First-principles data

compound & space group & system & theory & lowest static frequency in the superlattice at 300 K by SCPH in a potential corrected to r2SCAN [cm⁻¹] & static frequency of the softest mode that doubles the cell at 300 K by SCPH in a potential corrected to r2SCAN [cm⁻¹] & static frequency of the lowest optical mode at Γ at 300 K by SCPH in a potential corrected to r2SCAN [cm⁻¹] & anharmonicity σ, with zero-point motion, at 300 K by SCPH in a potential corrected to r2SCAN & vibrational free energy at 300 K by SCPH in a potential corrected to r2SCAN [meV per atom] & vibrational entropy at 300 K by SCPH in a potential corrected to r2SCAN [J/(mol K)] \\
\hline
SnSbSe3 & R3m & temperature: 300 & self-consistent phonons (a learned potential corrected by r2SCAN+rVV10, on DFT's structure as the potential relaxed it when warm) & 17 & 17 & 44 & 0.32 & -58.8 & 220.5 \\
Cs$_{2}$RbH$_{3}$ & #164 & temperature: 300 & self-consistent phonons (a learned potential corrected by r2SCAN, on DFT's structure as the potential relaxed it when warm) & 16 & 17 & 61 & 0.39 & -10.9 & 204.6 \\
In3Te2 & R-3m & temperature: 300 & self-consistent phonons (a learned potential corrected by r2SCAN, on DFT's structure as the potential relaxed it when warm) & 28 & 30 & 51 & 0.37 & -82.1 & 258.0 \\